We ran DFT-r2SCAN on Ag2GaBTe4 [I-4] and found that its θ$_{D}$ from the mean sound velocity is 203.1 K.

When TiFe$_{2}$Ni [P4/mmm] is calculated with DFT-r2SCAN, the 450 nm reflectance is 57 %, the 550 nm reflectance is 61 %, the 633 nm reflectance is 60 % and the 650 nm reflectance is 60 %.

We ran DFT-r2SCAN on Y2GaGe [Amm2] and found that its elastic tensor component C$_{44}$ is 52.4 GPa, its elastic tensor component C$_{55}$ is 48.6 GPa and its elastic tensor component C$_{66}$ is 86.4 GPa.

We ran DFT-r2SCAN on BaGe(AsO$_{4}$)$_{2}$ [C2/m] (at 600 K) and found that its κ$_{lat}$ (a axis) is 1.3 W/m·K, its LTC along the b-axis is 2.0 W/m·K and its lattice thermal conductivity along the c axis is 1.1 W/m·K.

We ran r²SCAN+rVV10 on LaY$_{2}$Te$_{3}$ [Immm] and found that its wavelength of the dip in R(λ) is 470 nm and its reflectivity at the bottom of the spectral dip is 12 %.

We ran DFT-r2SCAN on BaBi(SeO$_{3}$)$_{2}$Cl [Cmc2$_{1}$] and found that its volumetric mass density is 5.72 g/cm³.

We ran r²SCAN+rVV10 shifted to the HSE06 gap on KLu$_{5}$Se$_{8}$ [C2/m] and found that its computed E$_{onset}$ − E$_{g}$ is 0.41 eV, its direct absorption onset at α = 10 μm⁻¹ is 3.44 eV, its absorption coefficient at 589 nm from direct transitions is 0.00 per μm and its ideal solar cell efficiency for a 0.5 μm thick absorber with direct absorption only is 6.0 %.

We ran r²SCAN+rVV10 with HSE06 band edges on a film of Pd$_{2}$B(010) on RbHgF$_{3}$(110) (remark: this method failed a lab check: a barrier's change between two metals on one substrate) and found that its Schottky barrier height for electrons is 0.25 eV and its Schottky barrier height for holes is 1.97 eV.